Simulation summary

| Compound | Symmetry | Case | Theory | Remark | Result |
|---|---|---|---|---|---|
| Ti₂Ge | P4/nmm, #129 | - | r2SCAN meta-GGA | - | mean atomic volume 16.4 Å³/atom |
| A15 Nb₃Au (100) on top of tetragonal Ba₄As₂O (001) | - | - | r2SCAN+rVV10 | this method failed a lab check: work of separation | separation work 1.99 J m-2 |
| Al₂Se₃ | Cc, #9 | +2% biaxial strain in the (001) plane | r2SCAN meta-GGA | - | static dielectric constant κ 8.4 |
| Sc₂GaAl₂N₅ | R3m, #160 | on the lattice of Sc2InAl2N5 | GGA-PBEsol | - | lowest zone-center optical phonon frequency (negative if imaginary) 87.35 cm^-1; mean electronic dielectric constant ε∞ 8.550; directionally averaged long-wavelength refractive index 2.924 |
| MgC₂ | P4₂/mnm, #136 | +1% biaxial strain in the (001) plane, other dimensions held | GGA-PBEsol | - | calculated lowest direct bandgap 2.795 eV |
| Y₄SnN₃ | P6₃/mmc, #194 | 119Sn nuclear gamma resonance (NGR) spectrum | r2SCAN meta-GGA | - | Sn isomer shift relative to CaSnO₃ or SnO₂ 2.18 mm/s; nuclear quadrupole splitting of Sn 2.90 mm/s; EFG Vzz (Sn) -35.0 ×10²¹ V/m²; Sn-site field-gradient asymmetry parameter 0.00 |
| RuIrF₆ | P312, #149 | - | r2SCAN meta-GGA | - | average ruthenium spin moment with its induced spin polarisation included 1 μ_B |
| MgPdAu₆ | Fmmm, #69 | - | r2SCAN meta-GGA | - | intensity reflection coefficient at 450 nm 48 %; intensity reflection coefficient at 550 nm 54 %; intensity reflection coefficient at 633 nm 64 %; intensity reflection coefficient at 650 nm 67 % |
| MnInVF₆ | C2, #5 | - | r2SCAN+U | - | average phonon frequency of the Mn atoms 194 cm^-1; average phonon frequency of the In atoms 52 cm^-1; average phonon frequency of the V atoms 312 cm^-1; average phonon frequency of the F atoms 265 cm^-1 |
| YMg | Cmmm | - | r2SCAN meta-GGA | - | closest Mg–Mg contact distance 3.18 Å; dNN(Y–Mg) 3.18 Å |
| Na3Ce2(CO3)4F | P63/mmc | - | r2SCAN+U | - | E above hull 3 meV atom⁻¹; calculated density 4.00 g/cc |
| Y₆AlSi₂ | Immm, #71 | - | r2SCAN meta-GGA | - | mean atomic volume 26.1 Å³/atom |
| Si2H4O2SSe | Pc | - | HSE06+BSE | - | binding energy of the first direct exciton 1.516 eV; energy of the first bright exciton 3.653 eV; index of refraction n at a wavelength of 589 nm accounting for electron-hole attraction 2.139 |
| (210)-oriented PaB₁₂ surface | Fm3̄m, #225 | - | r2SCAN meta-GGA | - | E_surf 3.12 J m-2 |
| antifluorite Rh₂P (111) on top of cubic CoSi₂ (111) | - | - | r2SCAN+rVV10 | - | separation work 3.27 J m-2; shortest interatomic distance across the interface 2.54 Å; ΔΦ (Rh₂P relative to CoSi₂) -0.58 eV |
| Ni₅GaAl₂ | Cmmm, #65 | - | r2SCAN meta-GGA | - | mean atomic volume 11.4 Å³/atom |